Computed values

## C4H4CdN4O6 [No. 14]
r²SCAN+rVV10 results
V_zz(Cd): -8.99 ×10²¹ V/m²
EFG asymmetry parameter η at the Cd site: 0.15